Computed values

* amorphous Sn51In23Hf17Zn9 oxide: r2SCAN+rVV10 (remark: a learned potential made the glass; this method failed its lab check; its conductivities tend to be low) Allen-Feldman thermal conductivity at 300 K 0.801 W m⁻¹ K⁻¹, thermal diffusivity (300 K) 0.324 mm²/s
* amorphous Si-C (38 at.% C, balance Si, 2.430 g/cm3): r2SCAN+rVV10 (remark: a learned potential made the glass; this method failed its lab check; its conductivities tend to be low) Allen-Feldman thermal conductivity at 300 K 0.889 W m⁻¹ K⁻¹, thermal diffusivity (300 K) 0.486 mm²/s
* amorphous Sn7Se93: r2SCAN+rVV10 (remark: a learned potential made the glass; this method failed its lab check; its conductivities tend to be low) Allen-Feldman thermal conductivity at 300 K 0.132 W m⁻¹ K⁻¹, thermal diffusivity (300 K) 0.104 mm²/s
* amorphous Te0.55Sb0.32As0.13: r2SCAN+rVV10 (remark: a learned potential made the glass; this method failed its lab check; its conductivities tend to be low) Allen-Feldman thermal conductivity at 300 K 0.161 W m⁻¹ K⁻¹, thermal diffusivity (300 K) 0.136 mm²/s
* amorphous Te0.87As0.13: r2SCAN+rVV10 (remark: a learned potential made the glass; this method failed its lab check; its conductivities tend to be low) Allen-Feldman thermal conductivity at 300 K 0.144 W m⁻¹ K⁻¹, thermal diffusivity (300 K) 0.125 mm²/s
* amorphous Zr0.88Y0.12Ox: r2SCAN+rVV10 (remark: a learned potential made the glass; this method failed its lab check; its conductivities tend to be low) Allen-Feldman thermal conductivity at 300 K 1.08 W m⁻¹ K⁻¹, thermal diffusivity (300 K) 0.418 mm²/s
* amorphous Ge21S44Te35: r2SCAN+rVV10 (remark: a learned potential made the glass; the alloy has partly unmixed; this method failed its lab check; its conductivities tend to be low) Allen-Feldman thermal conductivity at 300 K 0.149 W m⁻¹ K⁻¹, thermal diffusivity (300 K) 0.121 mm²/s
* amorphous Sn0.71Ge0.15Ga0.14O1.93: r2SCAN+rVV10 (remark: a learned potential made the glass; this method failed its lab check; its conductivities tend to be low) Allen-Feldman thermal conductivity at 300 K 0.763 W m⁻¹ K⁻¹, thermal diffusivity (300 K) 0.315 mm²/s
* amorphous Zr46Hf24Ti16Lu14 oxide: r2SCAN+rVV10 (remark: a learned potential made the glass; this method failed its lab check; its conductivities tend to be low) Allen-Feldman thermal conductivity at 300 K 0.901 W m⁻¹ K⁻¹, thermal diffusivity (300 K) 0.358 mm²/s
* amorphous aluminum hafnium oxynitride (Al0.55Hf0.45O0.827N0.599): r2SCAN+rVV10 (remark: a learned potential made the glass; this method failed its lab check; its conductivities tend to be low) Allen-Feldman thermal conductivity at 300 K 0.830 W m⁻¹ K⁻¹, thermal diffusivity (300 K) 0.343 mm²/s
* amorphous Zr0.67Hf0.25Ta0.08O2.04: r2SCAN+rVV10 (remark: a learned potential made the glass; this method failed its lab check; its conductivities tend to be low) Allen-Feldman thermal conductivity at 300 K 0.946 W m⁻¹ K⁻¹, thermal diffusivity (300 K) 0.374 mm²/s
* amorphous Se-Ge-P (30 at.% Ge and 10 at.% P, balance Se): r2SCAN+rVV10 (remark: a learned potential made the glass; this method failed its lab check; its conductivities tend to be low) Allen-Feldman thermal conductivity at 300 K 0.155 W m⁻¹ K⁻¹, thermal diffusivity (300 K) 0.118 mm²/s
* amorphous Ge44Sb14Te31Se11: r2SCAN+rVV10 (remark: a learned potential made the glass; this method failed its lab check; its conductivities tend to be low) Allen-Feldman thermal conductivity at 300 K 0.166 W m⁻¹ K⁻¹, thermal diffusivity (300 K) 0.123 mm²/s
* amorphous hafnium silicon oxynitride (Hf0.87Si0.13O1.195N0.537): r2SCAN+rVV10 (remark: a learned potential made the glass; this method failed its lab check; its conductivities tend to be low) Allen-Feldman thermal conductivity at 300 K 0.789 W m⁻¹ K⁻¹, thermal diffusivity (300 K) 0.320 mm²/s
* amorphous Te-As (40 at.% As, balance Te): r2SCAN+rVV10 (remark: a learned potential made the glass; this method failed its lab check; its conductivities tend to be low) Allen-Feldman thermal conductivity at 300 K 0.130 W m⁻¹ K⁻¹, thermal diffusivity (300 K) 0.106 mm²/s
* amorphous Al0.67Ba0.33O1.34: r2SCAN+rVV10 (remark: a learned potential made the glass; this method failed its lab check; its conductivities tend to be low) Allen-Feldman thermal conductivity at 300 K 0.689 W m⁻¹ K⁻¹, thermal diffusivity (300 K) 0.362 mm²/s